{"compound": "NiAl₂O₅", "space_group": "C2/m", "method": "r2SCAN+U", "ρ [g/cm³]": 4.11, "energy above the lowest-energy combination of other phases [meV per atom]": 168}
{"compound": "Ba₃Tm₂ReO₉", "space_group": "P-3m1", "method": "DFT-r2SCAN", "enthalpy of formation [eV per atom]": -3.1}
{"compound": "KAg5Cl6", "space_group": "C2/m", "method": "DFT-r2SCAN", "ΔE_hull [meV per atom]": 12, "cohesion energy [eV per atom]": 2.81, "ρ [g/cm³]": 4.84}
{"compound": "Ba₂GeSb₄S₁₀", "space_group": "P4₂/mbc", "method": "r2SCAN+rVV10 and r2SCAN", "Frohlich constant for electrons": 1.47, "Eb (electron polaron) [meV]": 38, "electron polaron mass [mₑ]": 0.55, "Fröhlich polaron coupling constant for holes": 2.12, "Eb (hole polaron) [meV]": 56, "effective mass of the hole polaron [mₑ]": 1.4}
{"compound": "F-43m AlSb(110) on Fd-3m La2Zr2O7(110)", "method": "r2SCAN+rVV10", "separation work [J/m^2]": 0.82, "shortest distance across the interface [Å]": 1.76, "potential step due to the interface dipole [eV]": 1.60}
{"compound": "CaAu₄Bi", "space_group": "F-43m", "method": "DFT-r2SCAN", "D(EF) [per eV per atom]": 0.37}
{"compound": "Ta₄AlC₃(0001) on MoSi₂(001)", "method": "r2SCAN+rVV10", "separation work [J/m^2]": 4.46, "shortest distance across the interface [Å]": 2.42, "contact potential across the interface [eV]": 0.33}
{"compound": "GeSiHI", "space_group": "P3m1", "method": "DFT-HSE06", "computed Eg (direct) [eV]": 1.44}
{"compound": "ScRuIrSi", "space_group": "F-43m", "method": "DFT-r2SCAN", "Sc 3d orbital occupancy per atom": 2.0, "occupied Sc 3d band centre relative to EF [eV]": -3.67, "Ru 4d orbital occupancy per atom": 7.5, "occupied Ru 4d band centre relative to EF [eV]": -3.16, "Ir 5d orbital occupancy per atom": 8.0, "occupied Ir 5d band centre relative to EF [eV]": -4.09}
{"compound": "Ag₂Sn₃", "space_group": "P-3m1", "method": "DFT-r2SCAN", "ρ [g/cm³]": 7.762, "⟨dNN⟩ [Å]": 2.883, "unit cell dimension a [Å]": 4.572, "unit-cell edge length c [Å]": 6.757, "first-shell ⟨d⟩ at the Sn site [Å]": 3.194}
{"compound": "BeZnSn2As4", "space_group": "I-42m", "system": "at 300 K", "method": "DFT-r2SCAN", "wavenumber below which modes carry 50% of the heat in a polycrystal with 100 nm grains [cm-1]": 67, "wavenumber below which modes carry 90% of the heat in a polycrystal with 100 nm grains [cm-1]": 166}
{"compound": "Hf2Al3Si2", "space_group": "C2/m", "method": "DFT-r2SCAN", "Hf 5d PDOS at EF (states/eV/Hf atom)": 0.70, "Al 3p PDOS at EF (states/eV/Al atom)": 0.18, "Si 3p PDOS at EF (states/eV/Si atom)": 0.13}
{"compound": "Pt₂Sn₃", "space_group": "P6₃/mmc", "system": "(10-11)-oriented surface, Pt-terminated, with Sn beneath and, on the other side, terminated by 2 Sn, with Pt beneath", "method": "DFT-r2SCAN", "average surface energy of the two slab faces [J/m^2]": 0.92, "mean tensile surface stress averaged over in-plane directions [N/m]": 1.1}
{"compound": "Ti₃Co₄", "space_group": "I4/mmm", "method": "PET-OMat-S (machine-learned potential)", "enthalpy of formation [eV per atom]": -0.2}
{"compound": "ScTaGa", "space_group": "P4/nmm", "method": "SevenNet-l3i5 (machine-learned potential)", "enthalpy of formation [eV per atom]": -0.3}
{"compound": "Co₂AlSi₂(01-11) on Bi₂OS₂(001)", "method": "r2SCAN+rVV10", "remark": "this method failed a lab check: work of separation", "separation work [J/m^2]": 0.96}